{"compound": "Co3Ag2Cu2", "space_group": "I4mm", "method": "hybrid DFT (HSE06)", "net magnetic moment μ [μB per atom]": 0.9}
{"compound": "V-Cr-Fe compound V₂CrFe", "space_group": "No. 225", "method": "BLYP", "cell volume per atom [Å³/atom]": 12}
{"compound": "NaTlRuF₆ (sodium thallium ruthenium fluoride)", "space_group": "No. 149", "method": "r2SCAN shifted to the HSE06 gap", "theoretical optical absorption onset relative to E_g [eV]": 0.08, "direct absorption onset at α = 10 μm⁻¹ [eV]": 4.64, "coefficient of direct absorption for 589 nm light [per μm]": 0.00, "ideal solar cell efficiency for a 0.5 μm thick absorber with direct absorption only [%]": 5.6}
{"compound": "Mo₂W₂SSe₇", "space_group": "No. 156", "method": "r2SCAN+rVV10", "cell volume per atom [Å³/atom]": 20}
{"compound": "ZnBeTe₂ (zinc beryllium telluride)", "space_group": "No. 31", "system": "temperature: 300 K", "method": "r2SCAN+rVV10", "force from third-order IFCs as % of that from second-order IFCs at classical thermal displacements": 20, "four-phonon scattering as a percentage of all scattering of heat-carrying phonons": 11, "percentage contribution of tunneling to thermal conductivity": 0.00}
{"compound": "austenite (Fe)", "expt.": "ordered moment 0.7 μB (γ, for Fe, neutron diffraction); Fe (fcc, Fm-3m): saturation moment per atom 2.5 μB (film, metastable fcc, epitaxial, high-spin, lattice constant 3.65 A)", "method": "DFT (r2SCAN)", "largest site-resolved magnetic moment [μ_B]": 2.93, "J_s [T]": 2.70, "absolute DOS spin polarization at E_F [%]": 65, "energetic preference for ferromagnetism over the lowest-lying alternative ordering [meV per magnetic atom]": 296}
{"compound": "Ag-Pt compound Ag₄Pt", "space_group": "No. 166", "method": "AM05", "remark": "doubtful: it includes the strain energy of another functional's geometry", "heat of formation [eV atom⁻¹]": 0.0}
{"compound": "Y₂Te₃ (yttrium telluride)", "space_group": "No. 12", "method": "r2SCAN+rVV10", "C11 [GPa]": 72.5, "C12 [GPa]": 17.5, "C13 [GPa]": 22.7, "C22 [GPa]": 72.3, "C23 [GPa]": 22.6, "C33 [GPa]": 60.2}
{"compound": "BaGeSi₃O₉", "space_group": "No. 188", "system": "p-type conduction", "method": "HSE06 with spin–orbit coupling", "600 K Seebeck coefficient when doped to 1e+18 carriers per cubic centimeter [uV/K]": 758, "600 K Seebeck coefficient when doped to 1e+19 carriers per cubic centimeter [uV/K]": 560, "600 K Seebeck coefficient when doped to 1e+20 carriers per cubic centimeter [uV/K]": 361, "600 K Seebeck coefficient when doped to 1e+21 carriers per cubic centimeter [uV/K]": 168}
{"compound": "KLiTe (potassium lithium telluride)", "space_group": "No. 129", "method": "DD-RSH-CAM with spin-orbit coupling", "theoretical minimum direct energy gap less the fundamental gap with the dielectric-dependent range-separated hybrid DD-RSH-CAM [eV]": 0.00}
{"compound": "Sr₃Y₄Te₈ (strontium yttrium telluride)", "space_group": "No. 12", "method": "r2SCAN+rVV10", "average Bader volume per Sr atom [Å^3]": 19.1, "average Bader volume per Y atom [Å^3]": 17.7, "average Bader volume per Te atom [Å^3]": 47.4}
{"compound": "antifluorite K₂Te", "system": "V_Te", "method": "r2SCAN+rVV10 with HSE06 band edges", "remark": "further charges may be stable", "ZPL of the conduction-band-to-defect transition (initial charge state +2) [eV]": 2.10, "relaxation energy for electron capture in charge state +2 [eV]": 0.60, "average phonon energy for electron capture in charge state +2 [meV]": 11, "Huang–Rhys factor S (lower bound, electron capture, q = +2)": 57.0, "classical CC-diagram barrier to nonradiative electron trapping by a defect of charge +2 [eV]": 0.94, "vertical emission energy for radiative electron capture by the +2 state [eV]": 1.50}
{"compound": "YMnRuP₂ (yttrium manganese ruthenium phosphide)", "space_group": "No. 119", "method": "DFT (r2SCAN)", "zz component of the Ru electric-field-gradient tensor in its principal axis system [×10²¹ V/m²]": 3.63, "EFG asymmetry (Ru)": 0.11, "magnitude of e²qQ/h at the Ru site [MHz]": 40.3, "position of the highest-frequency peak in the ruthenium NQR spectrum [MHz]": 12.1, "zz component of the P electric-field-gradient tensor in its principal axis system [×10²¹ V/m²]": 5.72, "EFG asymmetry (P)": 0.27}
{"compound": "CaFeB", "space_group": "P4/nmm", "method": "r2SCAN+rVV10", "ρλ product along the least favorable axis [×10⁻¹⁶ Ω m²]": 80.2, "spin polarization P of the electric current [%]": -58}
{"compound": "Ca-Y-Ir-Ga compound CaYIrGa", "space_group": "No. 38", "method": "DFT (r2SCAN)", "position of the reflectivity dip [nm]": 440, "reflectivity at the dip wavelength [%]": 47}
{"compound": "CuScSe₂ (copper scandium selenide)", "space_group": "No. 10", "method": "DFT (r2SCAN)", "zz component of the Cu electric-field-gradient tensor in its principal axis system [×10²¹ V/m²]": 0.55, "EFG asymmetry (Cu)": 0.32, "magnitude of e²qQ/h at the Cu site [MHz]": 2.91, "position of the highest-frequency peak in the copper NQR spectrum [MHz]": 1.48}